First-principles data

* Sc4Pt3Zn (R-3m): r2SCAN elastic constant (C11) 195 GPa, elastic constant (C12) 106 GPa, elastic constant (C13) 92.6 GPa, elastic constant (C33) 199 GPa, elastic constant (C44) 22.7 GPa, elastic constant (C14) -15.5 GPa
* RuNiSrO6 (C2, no. 5): r2SCAN+U elastic constant (C46) 25.3 GPa
* AlCuNi3La (P2/m, no. 10): r2SCAN elastic constant (C11) 188 GPa, elastic constant (C12) 97.6 GPa, elastic constant (C13) 85.0 GPa, elastic constant (C22) 214 GPa, elastic constant (C23) 89.4 GPa, elastic constant (C33) 174 GPa
* MoVNb3 (C2/m, no. 12): r2SCAN elastic constant (C11) 250 GPa, elastic constant (C12) 132 GPa, elastic constant (C13) 142 GPa, elastic constant (C22) 249 GPa, elastic constant (C23) 138 GPa, elastic constant (C33) 247 GPa